Within PBEsol+DMFT, TaVIr6 (P-6m2) is found to have a Sommerfeld coefficient of 7.072 mJ/(mol K²).
V2Si (I4/mcm) was studied in PBEsol+DMFT, where its Sommerfeld coefficient equals 10.113 mJ/(mol K²).
Ta3W2Mo (P4/mmm) was studied in PBEsol+DMFT, where its Sommerfeld coefficient equals 10.878 mJ/(mol K²).
Within PBEsol+DMFT, V4Al5 (I4/mmm) is found to have a Sommerfeld coefficient of 17.856 mJ/(mol K²).
Within PBEsol+DMFT, V2TiWS8 (Pmm2) is found to have a Sommerfeld coefficient of 36.06 mJ/(mol K²).
Within PBEsol+DMFT, CoAg3Cu2 (C2/m) is found to have a Sommerfeld coefficient of 74.64 mJ/(mol K²).
Within PBEsol+DMFT, FeCo2S4 (C2/m) is found to have a Sommerfeld coefficient of 21.413 mJ/(mol K²).
Within PBEsol+DMFT, CoIrPt8 (P4/m) is found to have a Sommerfeld coefficient of 78.97 mJ/(mol K²).
Ba2NiAl (R3m) was studied in PBEsol+DMFT, where its Sommerfeld coefficient equals 11.304 mJ/(mol K²).
Within PBEsol+DMFT, YRh4P3 (P4/mmm) is found to have a Sommerfeld coefficient of 9.136 mJ/(mol K²).
Hf2MoTl (Cmmm) was studied in PBEsol+DMFT, where its Sommerfeld coefficient equals 5.872 mJ/(mol K²).
Within PBEsol+DMFT, Y2NiPdAs2 (Pmc2_1) (+0.8% [010] uniaxial strain) is found to have a Sommerfeld coefficient of 3.540 mJ/(mol K²).